Calculated properties

Crystal, Symmetry, System, Theory, Result
tetragonal TiFe2Cd, P4/mmm, -, MACE-MPA-0 (machine-learned potential), polycrystalline shear modulus in the Voigt-Reuss-Hill approximation 54.34 GPa; E_Hill 142.4 GPa; elastic stiffness c11 202.3 GPa; elastic stiffness c12 51.45 GPa; elastic stiffness c13 115.8 GPa; elastic stiffness c33 160.9 GPa
monoclinic Ba2Sr2AgAuO4F2, C2/m, 4 + 4 superlattice, SevenNet-l3i5 (machine-learned potential), polycrystalline shear modulus in the Voigt-Reuss-Hill approximation 11.16 GPa; E_Hill 30.64 GPa; Poisson's ratio (Voigt–Reuss–Hill average) 0.372; vL (polycrystal) 3.172 km s⁻¹; transverse acoustic velocity vT in polycrystalline form 1.431 km s⁻¹; Debye temperature (elastic) 172.1 K
tetragonal In2Te5, I4/m, -, PET-OMAD-S (machine-learned potential), polycrystalline shear modulus in the Voigt-Reuss-Hill approximation 15.86 GPa; E_Hill 38.50 GPa; elastic stiffness c11 42.59 GPa; elastic stiffness c12 7.90 GPa; elastic stiffness c13 12.39 GPa; elastic stiffness c33 53.21 GPa
cubic ZrRhAs, F-43m, -, HSE06, polycrystalline shear modulus in the Voigt-Reuss-Hill approximation 68.02 GPa; E_Hill 179.7 GPa; elastic stiffness c11 237.0 GPa; elastic stiffness c12 131.9 GPa; elastic stiffness c44 80.83 GPa; Poisson's ratio (Voigt–Reuss–Hill average) 0.321